Calculated properties

## Ta3PtN (Pm-3m)
BEEF-vdW results
remark: without LO-TO splitting
maximum zone-center phonon frequency (no LO-TO splitting): 636 cm-1

## Ba3ScSb2O9 (P-3m1)
r²SCAN results
worst-axis ρ_0λ: 226 ×10⁻¹⁶ Ω m²

## HfSiC2 (Pmn21)
optB86b-vdW results
DOS within ~0.2 eV of E_F: 0.164 states/eV per atom

## Al8C3N4 (R-3m)
r²SCAN results
calculated density: 3.10 g/cm³
signed distance to the hull of all other phases (positive above): 116 meV/atom
cohesive energy: 5.57 eV atom⁻¹
density of states at the Fermi level: 0.09 per eV per atom
measured: density = 3.05 g/cm³

## LiScPtAl (F-43m)
r²SCAN results
interband imaginary permittivity ε″ at 0.5 eV: 19
interband imaginary permittivity ε″ at 0.75 eV: 7.0
interband imaginary permittivity ε″ at 1 eV: 4.0
interband imaginary permittivity ε″ at 1.25 eV: 2.8
interband imaginary permittivity ε″ at 1.5 eV: 2.2
interband imaginary permittivity ε″ at 2 eV: 2.3

## Y2O2(SO4) (I-42m)
r²SCAN results
heat of formation: -2.89 eV atom⁻¹

## SrMgHfPt2 (I-4m2), (100) surface, 6.5 Å film
GGA-PBEsol results
surface energy σ: 1.24 J/m^2

## beta-BaHf(PO4)2, nitrogen incorporated on the oxygen sublattice (NO), 6i Wyckoff site with reduced coordinates (0.18, 0.82, 0.33)
r²SCAN with HSE06 band edges results
remark: The perfect crystal gains by a distortion that a defect or a carrier set off in another calculation, so it is probably unstable at 0 K, and these numbers are for the undistorted form
N_unpaired (q = +1): 2
N_unpaired (q = 0): 1
N_unpaired (q = -1): 0.00

## Mg7S3Te4 (Imm2)
r²SCAN results
frequency of the lowest Γ-point optical mode (negative values denote imaginary frequencies): 34.43 cm-1

## TlGaSSe (C2/m)
r²SCAN+rVV10 results
frequency of the lowest Γ-point optical mode (negative values denote imaginary frequencies): 33.57 cm-1

## Li2Mn3RhO8 (C2/m)
r²SCAN+U results
magnetization M: 0.71 μ_B/atom

## Sc4MgAgZn2 (R-3m)
r²SCAN results
remark: metallic, and in good metals electrons carry most of the heat
K/μ: 1.89
v_l: 5.22 km s⁻¹
v_t: 2.91 km s⁻¹
mean sound speed: 3.24 km s⁻¹
characteristic Debye temperature Θ: 356 K
amorphous limit of the lattice thermal conductivity: 0.84 W/m·K

## RbLiReCl6 (P-31c)
r²SCAN+rVV10 results
hull distance: 36 meV/atom
cohesive energy: 3.56 eV atom⁻¹
calculated density: 3.22 g/cm³
formation energy E_f calculated with spin–orbit coupling (SOC): -1.515 eV atom⁻¹

## Rb2CrSnBr6 (I4/mmm)
r²SCAN+U+rVV10 results
Fermi-level DOS projected onto Cr 3d orbitals (per eV per Cr atom): 0.81
Fermi-level DOS projected onto Sn 5s orbitals (per eV per Sn atom): 0.056
Fermi-level DOS projected onto Sn 5p orbitals (per eV per Sn atom): 0.16
Fermi-level DOS projected onto Br 4p orbitals (per eV per Br atom): 0.049

## AlB2-type NbB2
r²SCAN results
ħω_p: 8.68 eV
square root of the mean-square Fermi velocity: 8.96 ×10⁵ m/s
electrical resistivity times electron MFP: 6.07 ×10⁻¹⁶ Ω m²
lowest Drude plasma frequency: 8.59 eV
maximum plasma frequency: 8.88 eV
ρ × λ (best axis): 5.92 ×10⁻¹⁶ Ω m²

## SrLa2S2F4 (I4/mmm), hydrogen in an interstitial position (H_i), Δμ at the growth limit of lowest defect ΔH_f
r²SCAN with HSE06 band edges results
formation energy ΔE_f with the Fermi level at the center of the bandgap: 1.21 eV

## ordered Mg0.5Zn0.5Se (Pmc21), p-type carriers
r²SCAN + SOC results
peak relaxation-time-normalized power factor at 300 K: 7.2 ×10¹⁰ W/(m K² s)
peak relaxation-time-normalized power factor at 600 K: 19 ×10¹⁰ W/(m K² s)
peak relaxation-time-normalized power factor at 900 K: 35 ×10¹⁰ W/(m K² s)

## CaSeF6 (R-3), electrons
r²SCAN + SOC results
thermopower at 900 K for a doping level of 1e+18 cm⁻³: -824 μV K⁻¹
thermopower at 900 K for a doping level of 1e+19 cm⁻³: -626 μV K⁻¹
thermopower at 900 K for a doping level of 1e+20 cm⁻³: -427 μV K⁻¹
thermopower at 900 K for a doping level of 1e+21 cm⁻³: -228 μV K⁻¹

## NaLiGeTeO6 (R3), cell parameters taken from NaLiTiTeO6
HSE06+BSE results
binding energy E_b of the lowest-energy direct exciton: 1.153 eV
lowest optically allowed excitonic transition energy: 4.258 eV
reflectivity R(λ = 589 nm): 9.863 %
589 nm refractive index: 1.916

## AgSnO(AsO4) (C2/c)
r²SCAN results
average vibrational frequency of the silver atoms: 88 cm-1
average vibrational frequency of the tin atoms: 203 cm-1
average vibrational frequency of the arsenic atoms: 328 cm-1
average vibrational frequency of the oxygen atoms: 448 cm-1

## calciborite (CaB2O4)
HSE results
calculated minimum direct energy gap: 7.92 eV

## ZnCo2S4 (Fd-3m)
r²SCAN results
rigidity modulus: 62.9 GPa
elastic modulus (E): 160 GPa
Poisson's coefficient ν: 0.27
calculated density: 4.70 g/cm³
bulk modulus B: 117 GPa
universal elastic anisotropy index: 0.21

## NaYO2 (P63/mmc), +2% uniaxial deformation along [11-20]
GGA-PBEsol results
calculated band-gap energy: 3.81 eV

## Gd6NiCl10 (P-1)
r²SCAN+rVV10 results
Gd 5d electron count per atom (filled states): 1.8
occupied Gd 5d band center relative to the valence band maximum: -3.04 eV
Gd 4f electron count per atom (filled states): 7.1
occupied Gd 4f band center relative to the valence band maximum: -5.92 eV
Ni 3d electron count per atom (filled states): 8.6
occupied Ni 3d band center relative to the valence band maximum: -2.46 eV

## W2Al (I4/mcm)
PET-MAD-S 1.6 (machine-learned potential) results
C44: 150.2 GPa
Hill-averaged Poisson ratio: 0.264
longitudinal sound speed in the polycrystalline material: 5.243 km s⁻¹
aggregate shear-wave velocity V_S: 2.970 km s⁻¹
Debye temperature derived from elastic moduli: 396.3 K

## Ta4MnNi (I422)
r²SCAN results
interband imaginary permittivity ε″ at 0.5 eV: 93
interband imaginary permittivity ε″ at 0.75 eV: 64
interband imaginary permittivity ε″ at 1 eV: 51
interband imaginary permittivity ε″ at 1.25 eV: 40
interband imaginary permittivity ε″ at 1.5 eV: 36
interband imaginary permittivity ε″ at 2 eV: 26

## C12H24Ca2N6NiO24 (P-1)
r²SCAN+U+rVV10 shifted to the HSE06 gap results
RI at 589 nm (vibration direction 44° from b): 1.52
n (λ = 589 nm, E at 39° to a): 1.74
refractive index (589 nm, 18° from c): 1.78

## LaMgSn2 (I-42m)
r²SCAN results
average vibrational frequency of the lanthanum atoms: 104 cm-1
average vibrational frequency of the magnesium atoms: 160 cm-1
average vibrational frequency of the tin atoms: 97 cm-1

## BaSr2Cu2 (P4/mbm)
r²SCAN results
density of states at the Fermi level: 0.58 per eV per atom

## TiPt9Al2 (P4/mmm)
r²SCAN results
bare intraband plasma frequency ħω_p: 3.73 eV
first (lowest) plasmon energy: 21.70 eV
solar absorptance at zero transmittance: 40 %
visible transmittance T_vis at a film thickness of 10 nm: 10 %
spectral extent of optical hyperbolicity: 0.00 eV
average interband contribution to Im(ε) in the 800–2500 nm range: 31

## Cu2Al2Te3S (C2)
r²SCAN+rVV10 and r²SCAN results
remark: signs depend on the cell's orientation
piezoelectric modulus e34: 0.06 C/m2
piezoelectric modulus e36: -0.01 C/m2

## VFe2AlB4 (Pmmm)
r²SCAN results
main component V_zz of the EFG tensor at Al: -1.43 ×10²¹ V/m²
electric field gradient asymmetry η at the aluminum nucleus: 0.06
Al quadrupolar coupling constant C_Q (absolute value): 5.06 MHz
position of the highest-frequency peak in the aluminum NQR spectrum: 1.52 MHz